Calculated properties

Crystal  Space group  Theory  Result
Li$_3$Sc$_3$Ag$_3$AlGa$_2$  Imm2  DFT (PBEsol)  unit cell volume (Z = 2) 389.2 Å³
RuAg$_2$Cu$_3$  P3m1  DFT (PBEsol)  unit cell volume (Z = 1) 81.72 Å³; volume per atom 13.62 Å³